First-principles data

Compound; Symmetry; Theory; Result
W2Pd3Pt3; C222; HISS; "unit-cell volume (16 atoms) 235.1 Å³; volume per atom 14.69 Å³"
TaMoRuCo₄Rh; Amm2; MACE-MPA-0 (machine-learned potential); "unit-cell volume 205.2 Å³; number of atoms in the cell 16"
chalcostibite copper antimony disulfide; -; MACE-MPA-0 (machine-learned potential); "unit-cell volume 341.8 Å³; number of formula units Z 4; volume per atom 21.36 Å³"
CdSn₂Se₂Te; I4/mmm; PET-OMat-S (machine-learned potential); "unit-cell volume 339.1 Å³; number of atoms in the cell 12"
V₂Pd₂C; R3̄m; PET-MAD-S 1.6 (machine-learned potential); unit-cell volume (hexagonal axes, 15 atoms) 185.8 Å³
Ca₂LaIr; Cmcm; r2SCAN+rVV10; "unit-cell volume (16 atoms) 496.6 Å³; volume per atom 31.04 Å³"
TiPdNiGa; F4̄3m; DFT (r2SCAN); unit-cell volume (Z = 4) 220.1 Å³
Mg₃ZnS₄; Pm3̄m; DFT (LDA); "unit-cell volume 131.7 Å³; number of formula units Z 1"
BaSrRu2O6; Imm2; DFT (PBE); unit-cell volume (20 atoms) 256.4 Å³
AlInN₂; P4̄m2; DFT (PBEsol); "unit-cell volume 51.08 Å³; number of formula units Z 1"
Pb₂Ge₃; R3̄m; DFT (PBEsol); "unit-cell volume (hexagonal axes) 854.7 Å³; number of formula units Z 6; volume per atom 28.49 Å³"
UAsS; I4/mmm; r2SCAN+rVV10; "unit-cell volume (12 atoms) 253.4 Å³; volume per atom 21.12 Å³"